Computed values

We ran PBEsol on B2 SrCd and found that its volume of the conventional unit cell (Z = 1) is 62.98 Å³.
We ran rVV10 on C14H10N4O4 in P-1 and found that its unit cell volume (Z = 1) is 325.2 Å³.